First-principles data

## CdCl₂(0001) (R-3m) deposited on ZnO(0001)A (P6₃mc)
r²SCAN+rVV10 results
interfacial work of separation: 0.751 J/m^2
shortest nearest-neighbor distance across the interface: 2.08 Å
dipole potential step across the interface: -0.425 eV

## Ag(001) on Mo₂N(100) (anti-anatase type)
r²SCAN+rVV10 results
interfacial work of separation: 2.29 J/m^2
metal–substrate work of adhesion Wa (not exceeding 2σ_metal): 2.29 J/m^2
contact angle: 40 deg
interfacial distance: 2.29 Å

## Ag₃Sn(001) (Pmmn) deposited on ZnSb₂O₆(100) (P4₂/mnm)
r²SCAN+rVV10 results
remark: this method failed a lab check: work of separation
interfacial work of separation: 1.27 J/m^2

## CuAlSe₂(101) (I-42d) deposited on CdSe(11-20) (P6₃mc)
r²SCAN+rVV10 results
interfacial work of separation: 0.489 J/m^2
shortest nearest-neighbor distance across the interface: 2.46 Å
dipole potential step across the interface: 0.401 eV